{"compound": "rhombohedral KIF₂", "space_group": "R3̄m", "method": "r²SCAN", "cohesive energy [eV/atom]": 2.94, "density [g/cm³]": 3.28, "formation energy with spin-orbit coupling [eV/atom]": -1.982}
{"compound": "LaLu2Ga2", "space_group": "I4/mmm", "method": "HSE06", "elastic constant C33 [GPa]": 137.1, "elastic constant C44 [GPa]": 38.98, "Poisson's ratio (Hill average)": 0.242, "longitudinal speed of sound in a polycrystal [km/s]": 3.709, "transverse speed of sound in a polycrystal [km/s]": 2.165, "elastic Debye temperature [K]": 239.5}
{"compound": "Y4GeO8", "space_group": "Pnma", "method": "r²SCAN", "elastic constant (C11) [GPa]": 147, "elastic constant (C12) [GPa]": 94.1, "elastic constant (C13) [GPa]": 101, "elastic constant (C22) [GPa]": 233, "elastic constant (C23) [GPa]": 91.6, "elastic constant (C33) [GPa]": 283}
{"compound": "rhombohedral Al₃CoTi₂", "space_group": "R3̄m", "method": "r²SCAN", "density of states within about 0.2 eV of the Fermi level [states/eV per atom]": 0.853}
{"compound": "orthorhombic Zn₄CdMgTe₆", "space_group": "Pmm2", "method": "r²SCAN", "calculated band gap [eV]": 1.7}
{"compound": "tetragonal Fe₂CaP₂", "space_group": "I4/mmm", "method": "r²SCAN", "remark": "With all its spins parallel, the crystal lies 62 meV per spin above this order in r2SCAN, which is far less than in the model. So its spins don't follow the model, and none of these values can be relied on", "Curie Weiss temperature [K]": -1380}
{"compound": "orthorhombic lanthanum oxide fluoride", "space_group": "Pnma", "method": "r²SCAN", "shear modulus [GPa]": 57.7, "Young's modulus [GPa]": 150, "Poisson ratio": 0.30, "density [g/cm³]": 6.07, "hydrostatic bulk modulus [GPa]": 124, "universal anisotropy index": 0.10, "expt.": "LaOF (phase not stated): density 6.02 g/cm³"}
{"compound": "tetragonal MgCu₂SiTe₄", "space_group": "I4̄2m", "method": "a thermal average over PBEsol's bands (fitted to HSE06's, with spin-orbit coupling)", "electrons' conductivity mass on HSE06's bands [mₑ]": 0.380}
{"compound": "cubic Ga₁₂PdGd₄", "space_group": "Im3̄m", "method": "r²SCAN", "volume [Å³ per atom]": 19}
{"compound": "MoO3", "space_group": "Cmcm", "system": "electrons", "method": "HSE06 + SOC", "Seebeck coefficient at 300 K (doping 1e+18 per cm³) [μV/K]": -461, "Seebeck coefficient at 300 K (doping 1e+19 per cm³) [μV/K]": -263, "Seebeck coefficient at 300 K (doping 1e+20 per cm³) [μV/K]": -84, "Seebeck coefficient at 300 K (doping 1e+21 per cm³) [μV/K]": -18}
{"compound": "Ti6SiTe2", "space_group": "P-62m", "method": "r²SCAN", "mean Bader basin volume (Ti) [Å³]": 12.8, "mean Bader basin volume (Si) [Å³]": 23.1, "mean Bader basin volume (Te) [Å³]": 30.1}
{"compound": "WZ indium monoarsenide", "system": "under +6.75% shear between [0001] and [11̄00]", "method": "TM", "energy relative to the unstrained cell [meV/atom]": 7.737, "shear stress [GPa]": 1.301}
{"compound": "orthorhombic InScPb₂S₅", "space_group": "Cmc2₁", "method": "r²SCAN", "calculated least direct gap [eV]": 1.90, "calculated band gap with spin-orbit coupling [eV]": 1.35}
{"compound": "hexagonal SrNaP", "space_group": "P6̄2m", "method": "r2SCAN + SOC", "undoped conductivity over relaxation time (900 K) [×10¹⁸ per Ω m s]": 9.4e-05}
{"compound": "cubic ZnSe (110) with a monoclinic AlGa₃N₄ (010) [wurtzite (11-20)] overlayer", "method": "r2SCAN+rVV10 with HSE06 band edges", "valence offset (film less substrate) [eV]": -0.58, "conduction offset (film less substrate) [eV]": 0.81}
{"compound": "F-43m SiGe(110) on P-4m2 InGaP2(112) [zincblende (110)], fit 2", "method": "r2SCAN+rVV10", "remark": "not checked against measurements", "valence offset (film less substrate) [eV]": 0.55, "conduction offset (film less substrate) [eV]": -0.15}
{"compound": "orthorhombic RuCoFeV", "space_group": "Pmmm", "method": "r²SCAN", "site moments (V) [μB]": 0.42, "site moments (Fe) [μB]": 3.17, "site moments (Co) [μB]": 1.81, "site moments (Ru) [μB]": 0.40}
{"compound": "orthorhombic InZnAsSe", "space_group": "Pmn2₁", "system": "(0 1 0) facet", "method": "band alignment in G0W0 (on r2SCAN's bands)", "surface ionisation energy by G0W0 at the most stable face [eV]": 5.84, "surface electron affinity by G0W0 [eV]": 4.70}
{"compound": "Fr2LiAcCl6", "space_group": "Fm-3m", "method": "r2SCAN+rVV10", "mean Bader basin volume (Fr) [Å³]": 43.1, "mean Bader basin volume (Li) [Å³]": 3.7, "mean Bader basin volume (Ac) [Å³]": 23.5, "mean Bader basin volume (Cl) [Å³]": 33.9}
{"compound": "C4H6AgN3O3S", "space_group": "P-1", "method": "r2SCAN+rVV10", "bulk over shear modulus": 2.12, "longitudinal sound speed [km/s]": 3.58, "transverse sound speed [km/s]": 1.93, "mean sound speed [km/s]": 2.15, "Debye temperature [K]": 293, "minimum lattice thermal conductivity [W/(m K)]": 0.87}
{"compound": "hexagonal BaAs₂O₆", "space_group": "P6₃/mcm", "method": "r²SCAN", "electron mass (in the ab plane) [m_e]": 0.46, "electron mass (along c) [m_e]": 0.63}
{"compound": "tetragonal GaRh₃Y₂Si₄", "space_group": "P4̄m2", "method": "r²SCAN", "absorption of a small sphere in water (400 to 700 nm) [μm²/μm³]": 19, "absorption of a small sphere in water (700 to 1350 nm) [μm²/μm³]": 6.6}
{"compound": "orthorhombic tantalum disulphide", "space_group": "Fmm2", "system": "orthorhombic Fmm2 starting geometry", "method": "PET-OMat-S (machine-learned potential)", "remark": "doubtful: it includes the strain energy of another functional's geometry", "formation energy [eV per atom]": -1.0, "expt.": "TaS2 (phase not stated): formation enthalpy -354 kJ/mol (298.15 K)"}
{"compound": "trigonal Al₂Cu₄Ti₃", "space_group": "P3̄m1", "method": "r²SCAN", "shear modulus [GPa]": 64.6, "Young's modulus [GPa]": 168, "Poisson ratio": 0.30, "density [g/cm³]": 5.99, "hydrostatic bulk modulus [GPa]": 140, "universal anisotropy index": 1.6}